Simulation summary

Formula & Space group & System & Functional & Remark & Result \\
\hline
Sr$_{3}$(BO$_{3}$)P & P6$_{3}$/mmc, #194 & - & an estimate of Ce³⁺'s light (r2SCAN+U ΔSCF and a learned potential's force constants, scaled to measurement) & - & estimated photon energy of 5d → 4f emission from trivalent cerium 2.52 eV \\
BaAs$_{2}$O$_{6}$ & P-31m, #162 & temperature: 300 K & DFT-r2SCAN & - & median v$_{g}$ (heat carriers, highest-κ direction) 2.5 km s⁻¹; median lifetime of the phonons responsible for heat conduction along the easiest heat-flow direction 6.8 ps \\
Mg$_{3}$Sn$_{2}$O$_{7}$ & Cmc2$_{1}$, #36 & hole-type charge carriers & r2SCAN with spin–orbit coupling & The holes are so heavy that they may hop rather than move in bands, which the calculation assumes & maximum power factor divided by relaxation time at 300 K 12 ×10¹⁰ W/(m K² s); maximum power factor divided by relaxation time at 600 K 14 ×10¹⁰ W/(m K² s); maximum power factor divided by relaxation time at 900 K 14 ×10¹⁰ W/(m K² s) \\
RbSb2 & C2/m & at 300 K & r2SCAN+rVV10 & - & wavenumber below which vibrational modes carry 50% of the heat current 30 1/cm; wavenumber below which vibrational modes carry 90% of the heat current 74 1/cm \\
monoclinic lanthanum orthotantalate & - & silicon replacing oxygen (site 4 of 4), 1 in every 16 substituted & DFT-r2SCAN & - & energy of substitution 8.09 eV \\
MnCo$_{2}$InN & P4/mmm, #123 & - & MACE-MPA-0 (machine-learned potential) & - & average volume per atom 11.7 Å³/atom \\
B20 iron monogermanide (100) & - & Ge-terminated, with Fe beneath & DFT-r2SCAN & - & isotropic part of the surface stress tensor (positive for tension) 3.0 N/m \\
ScIrRh$_{6}$ & Fm-3m, #225 & lutetium replacing scandium, 1 in every 4 substituted & DFT-r2SCAN & - & a-axis lattice constant 7.701 Å; doped-site bond distance d$_{avg}$, averaged over the 12 nearest neighbours 2.755 Å; volumetric strain based on volume per atom 0.710 % \\